First-principles data

Task: estimate the HSE06 hybrid DFT result for Ti₈LiPtCu₂ [C2/m].
Answer: volume of the conventional unit cell 375.3 Å³, number of formula units Z 2 and volume per atom 15.64 Å³

Q: What does SevenNet-l3i5 (machine-learned potential) give for Zr₃O [P6₃22]?
A: The conventional cell volume (Z = 2) is 145.6 Å³.

Task: estimate the MACE-MPA-0 (machine-learned potential) result for Sc₄Au₆CuAg [I4mm].
Answer: conventional cell volume (Z = 2) 443.0 Å³ and volume per atom 18.46 Å³

Q: What does AM05 give for tetragonal WB?
A: The unit-cell volume (16 atoms) is 163.3 Å³ and the volume per atom is 10.21 Å³.

Q: What does HSEsol give for Ru₆BSi₂ [P6̄2m]?
A: The unit cell volume (Z = 1) is 107.2 Å³ and the volume per atom is 11.91 Å³.

Task: estimate the DFT (PBEsol) result for BaMg₂Tl [Fm3̄m].
Answer: conventional cell volume 444.1 Å³, number of formula units Z 4 and volume per atom 27.76 Å³

Q: What does DFT (PBE) give for Cd₃Mg [R3̄m]?
A: The unit cell volume (hexagonal axes) is 268.1 Å³ and the number of formula units Z is 3.

Task: estimate the r2SCAN meta-GGA result for Ag3AuO2 [R-3m].
Answer: volume of the unit cell (hexagonal axes, 18 atoms) 320.6 Å³

Q: What does r2SCAN meta-GGA give for LiPt [P6̄m2]?
A: The volume of the conventional unit cell is 27.20 Å³ and the number of formula units Z is 1.

Q: What does DFT (PBEsol) give for BaAlS2F [P4/mmm]?
A: The cell volume V (5 atoms) is 93.60 Å³ and the volume per atom is 18.72 Å³.

Task: estimate the DFT (PBEsol) result for CdBe4S3Se2 [R3m].
Answer: unit cell volume (hexagonal axes) 515.3 Å³ and number of atoms in the cell 30

Q: What does MACE-MPA-0 (machine-learned potential) give for TiRuRh₂ [P4/mmm]?
A: The volume of the conventional unit cell (4 atoms) is 57.43 Å³.

Task: estimate the HSE06 hybrid DFT result for TlTaSe₃ [Pnma].
Answer: conventional cell volume 544.4 Å³, number of formula units Z 4 and volume per atom 27.22 Å³

Task: estimate the DFT (PBEsol) result for ordered Zr₀.₅Ti₀.₅O₂ [Cm].
Answer: cell volume 316.6 Å³, number of atoms in the cell 24 and volume per atom 13.19 Å³

Task: estimate the r²SCAN+rVV10 result for Cs₂BaTa₂O₇ [I4/mmm].
Answer: unit cell volume 388.6 Å³, number of formula units Z 2 and volume per atom 16.19 Å³

Task: estimate the rVV10 result for CdSbO₂F [P2₁/m].
Answer: cell volume V 160.3 Å³ and number of atoms in the cell 10

Q: What does MACE-MPA-0 (machine-learned potential) give for RhIn₂ [I4/mcm]?
A: The unit cell volume (Z = 4) is 248.3 Å³.

Q: What does r²SCAN+D3(BJ) give for NbW₂S₃Te₃ [Cm]?
A: The cell volume (18 atoms) is 407.2 Å³.

Task: estimate the r2SCAN meta-GGA result for Ru₂Rh [Cmcm].
Answer: unit cell volume (12 atoms) 162.7 Å³

Q: What does WC give for perovskite KMgF₃?
A: The unit-cell volume (5 atoms) is 63.70 Å³.

Task: estimate the DFT-LDA result for Cs₆OBr₄ [R3̄c].
Answer: cell volume V (hexagonal axes, 66 atoms) 2520 Å³

Task: estimate the MACE-MPA-0 (machine-learned potential) result for Y₃InAs₂Br₆ [Fmmm].
Answer: unit cell volume (48 atoms) 1522 Å³

Task: estimate the DFT (PBEsol) result for VMo₃Ga₂C₂ [P3m1].
Answer: volume of the unit cell 101.1 Å³ and number of formula units Z 1

Q: What does DFT (PBEsol) give for ScInO₃ [R3c]?
A: The volume of the conventional unit cell (hexagonal axes, 30 atoms) is 364.3 Å³.

Task: estimate the DFT (PBEsol) result for Cs₂TaOBr₃Cl₂ [Fmm2].
Answer: unit cell volume 1146 Å³ and number of formula units Z 4

Task: estimate the r2SCAN meta-GGA result for W5TaAl2 [P-4m2].
Answer: volume of the conventional unit cell (8 atoms) 125.1 Å³ and volume per atom 15.63 Å³

Q: What does DFT (PBEsol) give for PbFCl-type NdOCl?
A: The cell volume (6 atoms) is 104.9 Å³.

Task: estimate the SevenNet-l3i5 (machine-learned potential) result for MoNi₅ [P6̄2m].
Answer: unit cell volume 69.02 Å³ and number of atoms in the cell 6

Q: What does r2SCAN meta-GGA give for PbCdSnH₂ [P3m1]?
A: The volume of the conventional unit cell is 101.6 Å³ and the number of atoms in the cell is 5.

Q: What does r²SCAN+D4 give for alpha-Li₃BO₃?
A: The volume of the conventional unit cell is 238.3 Å³ and the number of atoms in the cell is 28.

Task: estimate the r²SCAN+rVV10 result for Tl₂AgLuCl₆ [P1̄].
Answer: unit-cell volume 272.6 Å³, number of atoms in the cell 10 and volume per atom 27.26 Å³

Task: estimate the r2SCAN meta-GGA result for NaMg₆Hf₆VB₂₈ [P6/m].
Answer: volume of the conventional unit cell 410.3 Å³ and number of formula units Z 1